| Crystal | Space group | System | Functional | Surface energy [J/m2] |
|---|---|---|---|---|
| Na3Sr2TaO6 | Fddd | (103) surface | r2SCAN | 0.64 |
| Co1 Ir1 P1(110) surface | F-43m | outermost layer Co1 Ir1 P1, subsurface Co1 Ir1 P1 | r2SCAN | 2.10 |
| ZrTi3Mn6Si2 | P3m1 | (01-12) surface | r2SCAN | 2.13 |
| Ag2SbBS4 | Pmn21 | (110) surface, ending in BS over S | r2SCAN | 0.23 |